r2SCAN+rVV10 gives AgP3Ru2 [Pm] a cell volume of 1069 Å³ and a number of atoms in the cell of 72.

DFT-PBEsol gives SiTe2 [Fd-3m] a volume of the unit cell (48 atoms) of 1232 Å³.

DFT-r2SCAN gives cubic CeO2 a cell volume (12 atoms) of 160.8 Å³ and a volume per atom of 13.40 Å³.

DFT-HSE06 gives ReVZr2 [R-3m] a unit cell volume (hexagonal axes, 12 atoms) of 220.7 Å³.

optB88-vdW predicts that C4H9N5 [C2/c] has a cell volume V (Z = 8) of 1209 Å³.

RPBE gives C3NNb4 [Pm-3m] a conventional cell volume of 91.88 Å³ and a number of formula units Z of 1.

PET-OMat-S (machine-learned potential) gives Bi2O6Zn [P4_2/mnm] a volume of the conventional unit cell of 244.2 Å³ and a number of formula units Z of 2.

DFT-PBEsol predicts that ordered In0.5Ga0.5P [P3m1] has a cell volume V (4 atoms) of 90.72 Å³.

DFT-PBEsol predicts that Ba4BiAsSb2O12 [I4/mmm] has a unit cell volume (Z = 2) of 589.1 Å³.

DFT-PBE predicts that Co3Fe2Ni3 [P-4m2] has a unit-cell volume (8 atoms) of 88.54 Å³ and a volume per atom of 11.07 Å³.

DFT-PBE predicts that Ba4Cd3O4Se4Zn [Pm] has a volume of the conventional unit cell of 394.8 Å³ and a number of formula units Z of 1.

r2SCAN+rVV10 predicts that KAg3Te2 [P-1] has a conventional cell volume (Z = 2) of 324.8 Å³ and a volume per atom of 27.07 Å³.

DFT-PBEsol gives Ag5CoSn2 [R3m] a cell volume (hexagonal axes) of 412.2 Å³, a number of atoms in the cell of 24 and a volume per atom of 17.17 Å³.

r2SCAN+D3(BJ) predicts that GaInSe2Te [R3m] has a unit cell volume (hexagonal axes) of 379.8 Å³ and a number of formula units Z of 3.

DFT-r2SCAN predicts that BeHg2Te3 [Cmc21] has a volume of the unit cell of 731.2 Å³ and a number of formula units Z of 4.

DFT (LDA) gives TeZn [P6_3mc] a volume of the unit cell of 223.7 Å³, a number of atoms in the cell of 8 and a volume per atom of 27.96 Å³.

r2SCAN+D3(BJ) gives S3SeSn2 [Pm] a conventional cell volume of 144.6 Å³ and a number of formula units Z of 1.

PET-MAD-S 1.6 (machine-learned potential) predicts that AuGa2Pt2 [P4/mbm] has a volume of the unit cell of 158.9 Å³, a number of atoms in the cell of 10 and a volume per atom of 15.89 Å³.

DFT-PBEsol predicts that Cd2HgS2Te [Imm2] has a cell volume V of 332.5 Å³ and a number of formula units Z of 2.

DFT-r2SCAN gives Ag3GeLa3Si2 [P-62m] a unit-cell volume of 208.8 Å³ and a number of atoms in the cell of 9.

DFT-r2SCAN predicts that Mo6N9Sc2 [P6_3/mcm] has a unit-cell volume (Z = 2) of 357.7 Å³.

DFT-PBEsol gives Hf2O6PbSr [P4_2/mcm] a volume of the conventional unit cell of 271.0 Å³ and a number of formula units Z of 2.

DFT-PBE predicts that ScInYN3 [P3m1] has a unit-cell volume (6 atoms) of 78.50 Å³.

DFT-r2SCAN predicts that CdGeK2Te6Zn2 [C2/c] has a unit cell volume of 3342 Å³ and a number of formula units Z of 8.